Dy-Cu-Pb compound DyCuPb in P6_3/mmc, #194 | r2SCAN | cell volume: 134.2 Å³ | number of atoms in the cell: 6